{"formula": "Mg2MnI6", "sg": "C2/m", "xc": "LDA", "remark": "another spin order may be lower", "magnetic moment [μB/formula unit]": 5.00}
{"formula": "CsNaPd4As4", "sg": "Amm2", "xc": "r2SCAN", "magnetic moment [μB/formula unit]": 0.00}
{"formula": "Ba2MnCoO6", "sg": "P-3m1", "xc": "LAK", "remark": "another spin order may be lower", "magnetic moment [μB/formula unit]": 4.0}
{"formula": "Y2Ni2O5", "sg": "P2_1/m", "xc": "r2SCAN+U", "magnetic moment [μB/formula unit]": 0.00}